cubic InAs [F4̄3m] was studied in r²SCAN with the gap of HSE06, with independent particles, where its k_film(365 nm) equals 1.45 and its n_film(365 nm) equals 3.17.

Within r²SCAN, with independent particles, Li₄BaPb₈ [I4/mmm] is found to have a k_film(365 nm) of 3.28 and a n_film(365 nm) of 1.36.

VMo₂O₆ [P4₂/mnm] was studied in r²SCAN+U, with independent particles, where its k_film(365 nm) equals 0.46 and its n_film(365 nm) equals 2.51.

Within r²SCAN with the gap of HSE06, with independent particles, K₄RuO₄ [I4/m] is found to have a k_film(365 nm) of 0.05 and a n_film(365 nm) of 2.38.